Simulation summary

Sc2Ga3N5 (space group P3m1) by DFT-r2SCAN → unit-cell volume 912.0 Å³, number of formula units Z 8, volume per atom 11.40 Å³
CsBi$_2$ (space group Fd$\bar{3}$m, #227) by PBE+D3 → unit-cell volume 942.4 Å³, number of formula units Z 8
Y$_2$Be$_2$SiO$_7$ (space group P2$_1$, #4) by DFT-r2SCAN → unit-cell volume (72 atoms) 761.0 Å³, volume per atom 10.57 Å³
ThCoAlH$_2$ (space group P6$_3$/mmc, #194) by DFT-r2SCAN → unit-cell volume (10 atoms) 128.3 Å³